Formula & Symmetry & Functional & Unit cell volume (20 atoms) [Å³] \\
\hline
In₄GaSb₂As₃ & #8 & DFT (PBEsol) & 589.8 \\